Simulation summary

| Compound | Symmetry | System | Theory | Result |
|---|---|---|---|---|
| Ca2SiSe4 | Pnma | - | DFT (r2SCAN) | ΔHf -1.55 eV per atom |
| brannerite-type ZnV2O6 | C2/m | +2% uniaxial strain along [001] | DFT (PBEsol) | hole effective mass mh* harmonically averaged over directions 1.346 mₑ |